Calculated properties

* PdAu2O4 in P4/ncc: HSE06 calculated bandgap 0.00 eV
* SrAl2As2O7 in R-3c: r²SCAN r2SCAN high-frequency relative permittivity 2.95
* ordered ScTa0.5Nb0.5O4 in P2, No. 3: PBEsol formation energy from the elements -3.21 eV/atom
* rock-salt CdO, Cu replacing Cd (CuCd), 1 out of 16: HSE06 (remark: doubtful: the average over energy may be far from the value at the Fermi level itself, and can even change the other way) electronic density of states near the Fermi level (within about 0.4 eV) 0.010 states/eV per atom